Calculated properties

We ran PET-OMat-S (machine-learned potential) on MgIrSb (F-43m) and found that its volume of the conventional unit cell is 245.4 Å³ and its number of formula units Z is 4.
When TlHgZrF7 (Cmcm) is calculated with r²SCAN, the volume of the conventional unit cell (40 atoms) is 672.4 Å³.
We ran PBEsol on CdGaBiTe (Cm, #8) and found that its volume of the conventional unit cell (8 atoms) is 263.2 Å³ and its volume per atom is 32.90 Å³.
We ran LDA on AlB2-type VB2 (P6/mmm) and found that its volume of the conventional unit cell (Z = 1) is 22.50 Å³.
When PbSn4CdSe6 (P2/m, #10) is calculated with PET-OMat-S (machine-learned potential), the volume of the conventional unit cell is 330.7 Å³ and the number of atoms in the cell is 12.
When tetragonal AgTaO3 is calculated with HSE06, the volume of the conventional unit cell (10 atoms) is 121.9 Å³.
We ran PET-OMAD-S+D3(BJ) (machine-learned potential) on PNO (Cc, #9) and found that its volume of the conventional unit cell is 147.3 Å³ and its number of atoms in the cell is 12.
When MoBr3 (Pmmn, #59) is calculated with HSE06, the volume of the conventional unit cell (16 atoms) is 598.2 Å³.
When MgCdS2 (P-4m2) is calculated with PET-MAD-S 1.6 (machine-learned potential), the volume of the conventional unit cell is 95.85 Å³ and the number of formula units Z is 1.
When CrFeAs (P4/nmm) is calculated with SevenNet-0 (machine-learned potential) (remark: doubtful: it relaxed to a cell whose proportions differ from the given one's by over 8%), the volume of the conventional unit cell is 79.95 Å³ and the number of atoms in the cell is 6.
When TiWSi4 (F222, #22) is calculated with LDA, the volume of the conventional unit cell is 320.8 Å³ and the number of atoms in the cell is 24.
We ran r2SCAN+rVV10 on Cs4PdTe2 (R-3m, #166) and found that its volume of the conventional unit cell (hexagonal axes) is 1003 Å³ and its number of atoms in the cell is 21.
We ran MACE-MPA-0 (machine-learned potential) on In3Li5O4 (C2/m, #12) and found that its volume of the conventional unit cell (Z = 2) is 343.8 Å³.
We ran HSE06+D3 on PbFCl-type CaIF and found that its volume of the conventional unit cell (6 atoms) is 137.5 Å³ and its volume per atom is 22.92 Å³.
We ran r2SCAN+rVV10 on Cs4PbU3S12 (Im-3m, #229) and found that its volume of the conventional unit cell (Z = 2) is 1156 Å³ and its volume per atom is 28.89 Å³.
When W3Ti2Al4 (C222, #21) is calculated with EAM (force field), the volume of the conventional unit cell (Z = 2) is 316.1 Å³.
When Zn3CdO2S2 (C2, #5) is calculated with HSE06, the volume of the conventional unit cell is 264.5 Å³, the number of formula units Z is 2 and the volume per atom is 16.53 Å³.
We ran r²SCAN on Ta2Rh3Pd3 (Pmmm, #47) and found that its volume of the conventional unit cell (Z = 1) is 118.4 Å³.
When Li2NbSbO6 (R3, #146) is calculated with r²SCAN, the volume of the conventional unit cell (hexagonal axes, Z = 3) is 312.0 Å³.
We ran revPBE on AlNbO4 (P-4m2, #115) and found that its volume of the conventional unit cell is 62.43 Å³ and its number of atoms in the cell is 6.
We ran r2SCANh on SrGe(PO4)2 (C2/m) and found that its volume of the conventional unit cell (24 atoms) is 291.1 Å³.
We ran PBE+U on Li2EuGaF7 (Imma, #74) and found that its volume of the conventional unit cell is 559.7 Å³ and its number of atoms in the cell is 44.
When Rb2UZrO6 (Fm-3m, #225) is calculated with r²SCAN, the volume of the conventional unit cell is 603.2 Å³ and the number of atoms in the cell is 40.
We ran r2SCAN+rVV10 on Fr2SeBr6 (Fm-3m, #225) and found that its volume of the conventional unit cell (36 atoms) is 1262 Å³ and its volume per atom is 35.05 Å³.
We ran r²SCAN on TiMo4Co3 (R-3m, #166) and found that its volume of the conventional unit cell (hexagonal axes) is 336.7 Å³ and its number of atoms in the cell is 24.
When W3Tc (Pm-3n, #223) is calculated with PBE, the volume of the conventional unit cell is 125.6 Å³ and the number of formula units Z is 2.
We ran r²SCAN on CaMnPb (P-62m) and found that its volume of the conventional unit cell (Z = 3) is 229.8 Å³ and its volume per atom is 25.53 Å³.
We ran r²SCAN on W2Co (Cmcm) and found that its volume of the conventional unit cell is 168.5 Å³ and its number of atoms in the cell is 12.
When Rb2Hg2InPb (C2/m) is calculated with r²SCAN, the volume of the conventional unit cell (Z = 2) is 397.6 Å³ and the volume per atom is 33.13 Å³.
We ran HSE06 on TaWHf2C4 (C2/m) and found that its volume of the conventional unit cell (Z = 2) is 182.5 Å³ and its volume per atom is 11.40 Å³.
We ran r²SCAN on Mg3Ag6In (P2_1/m, #11) and found that its volume of the conventional unit cell (20 atoms) is 362.6 Å³.
When LiPtAs (F-43m, #216) is calculated with r²SCAN, the volume of the conventional unit cell is 198.8 Å³, the number of formula units Z is 4 and the volume per atom is 16.57 Å³.